DFT results

IrNiW (No. 44)
functional: r2SCAN
B0: 320 GPa

NiCaGeH (No. 129)
functional: r2SCAN
B0: 58 GPa

Al3Ag2La (No. 191)
functional: r2SCAN
B0: 90 GPa

SnHgAg2Se4 (No. 31)
functional: r²SCAN+rVV10
B0: 45 GPa